DFT results

Compound, Symmetry, Method, Remark, Relative energy (fluorite-type polymorph taken as zero) [meV per atom]
CaF2, Pnma, B3PW91, doubtful: it includes the strain energy of another functional's geometry, 57.03